## Ba3Pt4Bi4 in Immm
DFT-r2SCAN results
bulk modulus B: 65 GPa

## Cs3TmAc2Se6 in C2/m
r²SCAN+rVV10 results
VB1–VB2 splitting: 0.00 eV